Simulation summary

GaIr in R-3m, #166 / SCAN / electronic density of states near the Fermi level (within about 0.2 eV): 0.571 states/eV per atom / mean Fermi velocity ⟨v_F⟩: 6.694 10⁵ m/s
Rh3ReAs4 in Pm, -2% biaxial strain in the (001) plane / HSEsol / electronic density of states near the Fermi level (within about 0.2 eV): 0.389 states/eV per atom / total energy per atom referenced to zero strain: 11.95 meV per atom / mean in-plane stress (negative in compression): -6.472 GPa
Cu2AgCa2 in C2/c, #15, (010) surface, d_slab = 5.6 Å / r2SCAN+D3(BJ) (remark: doubtful) / electronic density of states near the Fermi level (within about 0.2 eV): 0.443 states/eV per atom
Ti2AuAg in Pmma / PBEsol / electronic density of states near the Fermi level (within about 0.2 eV): 0.559 states/eV per atom
ZrHfSiP in R3m, #160, cell parameters taken from HfZrAsP / PBEsol / electronic density of states near the Fermi level (within about 0.2 eV): 0.703 states/eV per atom / mean Fermi velocity ⟨v_F⟩: 2.962 10⁵ m/s / isotropically averaged Drude plasma energy: 3.230 eV / basal-plane Drude plasma energy ħω_p: 3.076 eV / intraband plasma frequency ω_p (E ∥ c): 3.516 eV / orientationally averaged ρλ figure of merit: 15.76 10⁻¹⁶ Ω m²
AuTi3 in P4/mmm, #123, -1% equibiaxial strain in (001) / HSE06 / electronic density of states near the Fermi level (within about 0.2 eV): 0.597 states/eV per atom / mean Fermi velocity ⟨v_F⟩: 2.933 10⁵ m/s / total energy per atom referenced to zero strain: 2.310 meV per atom / mean in-plane stress (negative in compression): -2.087 GPa
Re2N in P63/mmc / PBEsol / electronic density of states near the Fermi level (within about 0.2 eV): 0.371 states/eV per atom
InGaNSb in Pmn21 / HSE06 / electronic density of states near the Fermi level (within about 0.2 eV): 0.104 states/eV per atom